First-principles data

- MnNi2SnN (P4/mmm): HSEsol (remark: doubtful: the cell and its end members may not have kept one structure) energy of mixing from Mn3SnN and Ni3SnN in the Pm-3m structure -26.12 meV/atom